[r²SCAN] W51Zr13B36 metallic glass (at.%) (remark: a learned potential made the glass): mass density ρm = 13.5 g/cc
[r²SCAN] Ag2SeF6 (space group P42/mnm): crystallographic density Dx = 4.72 g/cc